Computed values

Compound, Symmetry, Method, Result
Al1 As3 In5 P3, Cm, PET-OMat-S (machine-learned potential), cell volume V (24 atoms) 646.4 Å³
Ca2AlGaN2, P4mm, SevenNet-0 (machine-learned potential), cell volume V 95.63 Å³; number of formula units Z 1
Co2 La3 N6, I4/mmm, DFT-PBEsol, cell volume V (Z = 2) 280.2 Å³
TaAlN2, P3m1, DFT-PBEsol, cell volume V (Z = 1) 47.11 Å³; volume per atom 11.78 Å³